We ran r2SCAN on Ni3CoN [Pm-3m] and found that its volume of the conventional unit cell is 51.10 Å³ and its number of atoms in the cell is 5.

We ran PET-OMat-S (machine-learned potential) on Sn3Ag2Au2Ba2Ge [C2] and found that its volume of the conventional unit cell is 531.4 Å³, its number of formula units Z is 2 and its volume per atom is 26.57 Å³.

We ran r2SCAN on GeO2 [Pbca] and found that its volume of the conventional unit cell (24 atoms) is 232.9 Å³.

When Hg3MgSeS3 [Pmm2] is calculated with r2SCAN+rVV10, the volume of the conventional unit cell is 204.5 Å³ and the number of atoms in the cell is 8.

We ran PBEsol on Cd3BeSe2Te2 [Cmm2] and found that its volume of the conventional unit cell (16 atoms) is 444.3 Å³.

We ran r2SCAN on RhZr6Te2 [P-62m] and found that its volume of the conventional unit cell is 195.5 Å³, its number of atoms in the cell is 9 and its volume per atom is 21.72 Å³.

When Gd4PbO4Br [P42/mmc] is calculated with r2SCAN+rVV10, the volume of the conventional unit cell is 796.0 Å³ and the number of atoms in the cell is 40.

When CuAgBr2 [P4/mmm] is calculated with GFN1-xTB (tight binding), the volume of the conventional unit cell is 90.72 Å³ and the number of formula units Z is 1.

We ran r2SCAN on HfHgO3 [R-3c] and found that its volume of the conventional unit cell (hexagonal axes) is 391.2 Å³ and its number of formula units Z is 6.

When Zn3PdSc6 [P21/m] is calculated with r2SCAN, the volume of the conventional unit cell (Z = 2) is 389.8 Å³ and the volume per atom is 19.49 Å³.

We ran r2SCAN on Pd6Mg5Si [Cmmm] and found that its volume of the conventional unit cell (Z = 2) is 367.0 Å³ and its volume per atom is 15.29 Å³.

We ran LAK on Al4NiAg2 [R-3m] and found that its volume of the conventional unit cell (hexagonal axes, Z = 3) is 345.1 Å³.

When VPtGe [P21/m] is calculated with SevenNet-l3i5 (machine-learned potential) (remark: doubtful: it relaxed to a cell whose proportions differ from the given one's by over 8%), the volume of the conventional unit cell (Z = 2) is 86.99 Å³.

When C6H10S2 [P21/c] is calculated with rVV10, the volume of the conventional unit cell is 754.3 Å³ and the number of atoms in the cell is 72.

We ran r2SCAN on Re3Ge [Pm-3n] and found that its volume of the conventional unit cell is 117.2 Å³ and its number of formula units Z is 2.

When double perovskite NbScCa2O6 is calculated with r2SCAN, the volume of the conventional unit cell is 243.6 Å³ and the number of formula units Z is 2.

We ran r2SCAN on Zr3SiP [Cmcm] and found that its volume of the conventional unit cell (20 atoms) is 396.9 Å³.

When K2BeGeTe4 [I-4] is calculated with PET-OMat-S (machine-learned potential), the volume of the conventional unit cell (16 atoms) is 559.3 Å³ and the volume per atom is 34.96 Å³.

We ran r2SCAN+rVV10 on Cd4AsPI2 [Pc] and found that its volume of the conventional unit cell is 518.1 Å³, its number of formula units Z is 2 and its volume per atom is 32.38 Å³.

When Mg3HgO4 [Cmmm] is calculated with r2SCAN, the volume of the conventional unit cell is 171.8 Å³, the number of formula units Z is 2 and the volume per atom is 10.74 Å³.

When V3Mo3Ge2Si [P-62m] is calculated with HSE06, the volume of the conventional unit cell is 127.7 Å³, the number of formula units Z is 1 and the volume per atom is 14.19 Å³.

We ran PBEsol on FeCaSrRaS6 [F-43m] and found that its volume of the conventional unit cell (40 atoms) is 907.9 Å³ and its volume per atom is 22.70 Å³.

When BS [Fmm2] is calculated with SevenNet-0+D3(BJ) (machine-learned potential), the volume of the conventional unit cell (16 atoms) is 223.7 Å³ and the volume per atom is 13.98 Å³.

We ran PBEsol on ScGe2SbSe2S3 [Cm] and found that its volume of the conventional unit cell (Z = 2) is 409.2 Å³ and its volume per atom is 22.73 Å³.

When RuV5 [Cmmm] is calculated with PET-MAD-S 1.6 (machine-learned potential), the volume of the conventional unit cell is 158.7 Å³, the number of formula units Z is 2 and the volume per atom is 13.23 Å³.

We ran PBEsol on AlGa4InAs6 [Pmm2] and found that its volume of the conventional unit cell is 283.3 Å³ and its number of atoms in the cell is 12.

When Pt7Rh9Ta4 [P4/mmm] is calculated with PBEsol, the volume of the conventional unit cell is 584.0 Å³, the number of atoms in the cell is 40 and the volume per atom is 14.60 Å³.

When CuPd3 [Pmm2] is calculated with PET-OMAD-S (machine-learned potential), the volume of the conventional unit cell is 55.54 Å³ and the number of formula units Z is 1.

We ran r2SCAN on Pb3La4 [R-3] (remark: doubtful) and found that its volume of the conventional unit cell (hexagonal axes, Z = 6) is 1497 Å³.

When ordered In0.25Ga0.75As [P-43m] is calculated with r2SCAN, the volume of the conventional unit cell (8 atoms) is 193.3 Å³.

When PTeCl9 [Ima2] is calculated with r2SCAN+D4, the volume of the conventional unit cell is 2483 Å³ and the number of atoms in the cell is 88.

When Li4GeO4 [Cmcm] is calculated with PBEsol, the volume of the conventional unit cell is 344.4 Å³ and the number of formula units Z is 4.